* La2AgZn3 in P-6m2: HSE06 hybrid DFT unit cell volume (6 atoms) 143.0 Å³
* marshite (copper iodide): optB88-vdW unit cell volume 223.2 Å³, number of formula units Z 4
* BaCuPS<sub>4</sub> in I-4: r2SCAN meta-GGA unit cell volume (14 atoms) 367.9 Å³, volume per atom 26.28 Å³
* Mg3Bi2 in C2/m: PET-OMAD-S (machine-learned potential) unit cell volume 275.6 Å³, number of formula units Z 2
* Fe<sub>5</sub>Ir<sub>4</sub> in I4/mmm: r2SCAN meta-GGA unit cell volume (Z = 2) 237.6 Å³
* Co3Si2 in P4/mmm: SevenNet-0 (machine-learned potential) unit cell volume (10 atoms) 109.0 Å³
* hcp Zn in P63/mmc: SevenNet-0 (machine-learned potential) unit cell volume (2 atoms) 30.26 Å³
* B<sub>3</sub>Al<sub>2</sub>Sb<sub>5</sub> in Imm2: r2SCAN meta-GGA unit cell volume (20 atoms) 445.5 Å³
* lithium chromium oxide in Fd-3m: r2SCAN meta-GGA unit cell volume 553.0 Å³, number of atoms in the cell 64
* layered perovskite Sr2MoO4 in I4/mmm: DFT (PBE) unit cell volume (Z = 2) 200.2 Å³
* TaMo<sub>3</sub> in P4/mmm: PET-MAD-S 1.6 (machine-learned potential) unit cell volume 64.89 Å³, number of formula units Z 1, volume per atom 16.22 Å³
* CH<sub>3</sub>Cl in P2<sub>1</sub>/c: rev-vdW-DF2 unit cell volume (20 atoms) 253.4 Å³
* VRh in Cmmm: PET-OMat-S (machine-learned potential) unit cell volume 109.5 Å³, number of formula units Z 4
* Tl<sub>2</sub>CuMoF<sub>6</sub> in Fm-3m: r2SCAN+U unit cell volume (Z = 4) 624.4 Å³
* iron trigallide in P4<sub>2</sub>/mnm: DFT (PBE) unit cell volume (16 atoms) 257.9 Å³
* RbClF2 in R-3m: r2SCAN meta-GGA unit cell volume (hexagonal axes) 310.1 Å³, number of atoms in the cell 12
* Pd4Ni4Pt in I4/mmm: DFT (PBEsol) unit cell volume 232.7 Å³, number of atoms in the cell 18
* AlB2-type scandium diboride: r2SCAN meta-GGA unit cell volume 30.30 Å³, number of formula units Z 1
* KPuH<sub>2</sub>Br<sub>8</sub> in P-1: r2SCAN+rVV10 unit cell volume 374.4 Å³, number of formula units Z 1
* GaAl2N3 in Cmc21: DFT (PBE) unit cell volume 264.0 Å³, number of formula units Z 4
* ZrAg<sub>3</sub> in P4/nmm: r2SCAN meta-GGA unit cell volume (8 atoms) 150.2 Å³
* B2 RuNb: DFT-LDA unit cell volume (2 atoms) 30.41 Å³, volume per atom 15.21 Å³
* Hg<sub>3</sub>In<sub>4</sub>S in Cmmm: r2SCAN+rVV10 unit cell volume (16 atoms) 401.1 Å³
* Y6InAlN8 in C2/m: r2SCAN meta-GGA unit cell volume 435.2 Å³, number of formula units Z 2, volume per atom 13.60 Å³